Calculated properties

When Cs2Rb3PuO6 in C2/m is calculated with r²SCAN shifted to the HSE06 gap, the lowest photon energy with direct absorption coefficient α_dir ≥ 1 μm⁻¹ is 3.49 eV, the computed excess of the optical onset over the energy gap is 0.09 eV, the lowest photon energy with direct absorption coefficient α_dir ≥ 10 μm⁻¹ is 3.56 eV, the linear absorption coefficient (direct transitions, 589 nm) is 0.00 per μm and the ideal PCE at 0.5 μm absorber thickness (direct transitions only) is 1.3 %.